First-principles data

With DFT (r2SCAN), we obtain for YZrO2N in Ibca an energy of cohesion of 7.11 eV atom⁻¹.

Calculations on Ba$_2$O in P4/nmm with r²SCAN+rVV10 yield an energy of cohesion of 4.27 eV atom⁻¹ and a crystallographic density D$_x$ of 3.94 g/cm³.

With DFT (r2SCAN), we obtain for SrCaAl in C2/m an energy of cohesion of 2.65 eV atom⁻¹ and a crystallographic density D$_x$ of 2.24 g/cm³.

Calculations on tetragonal Cu$_3$YBa$_2$O$_6$ with DFT (r2SCAN) yield an energy of cohesion of 5.21 eV atom⁻¹ and a crystallographic density D$_x$ of 6.13 g/cm³. As measured, it has a density of 6.19 g/cm³ (tetragonal oxygen-defect perovskite, single crystal, X-ray density from cell, single-crystal X-ray diffraction).